crystal; space group; theory; F_vib(50 K) [meV atom⁻¹]; F_vib(100 K) [meV atom⁻¹]; F_vib(200 K) [meV atom⁻¹]; F_vib(298 K) [meV atom⁻¹]; F_vib(600 K) [meV atom⁻¹]; F_vib(1000 K) [meV atom⁻¹]
BaSrCa2Sb2O; I4mm; r2SCAN+rVV10; 27; 22; 0.0; -33; -178; -430
Mg2Cu; Fddd; r2SCAN; 34; 31; 15; -12; -136; -361
RbLaW2O8; C2/m; r2SCAN; 65; 63; 51; 31; -65; -248
lithium periodate (LiIO4); P21/c, monoclinic; r2SCAN; 68; 65; 52; 32; -65; -249
PbO2; I41/amd; r2SCAN; 54; 51; 37; 14; -93; -292
zinc-blende ZnS; -; r2SCAN; 39; 36; 21; -5; -124; -342
Cu2MnTe4Zn; I-42m, tetragonal; r2SCAN+rVV10; 22; 15; -12; -51; -213; -488
Cs2BeTe2; Ibam; r2SCAN+rVV10; 22; 13; -19; -62; -236; -526
Li5O6Re; C2/m, monoclinic; r2SCAN; 74; 73; 67; 54; -19; -171
Cd3O2S; Cc; r2SCAN; 41; 36; 17; -11; -138; -366
Cu2MgSnTe4; I-42m, tetragonal; r2SCAN+rVV10; 23; 16; -10; -48; -207; -478
spinel magnesium chromite; -; r2SCAN+U; 79; 78; 73; 63; -4; -147
Ge2La6NiS14; P3, trigonal; r2SCAN; 35; 32; 14; -14; -141; -369
MoO6Sr2Y; P21/c, monoclinic; r2SCAN+U; 55; 53; 42; 22; -78; -267
AuSb2Xe2F12; P-1; r2SCAN+rVV10; 48; 43; 24; -5; -130; -353
MnN3Sr3; Cmcm, orthorhombic; r2SCAN; 50; 48; 34; 11; -98; -300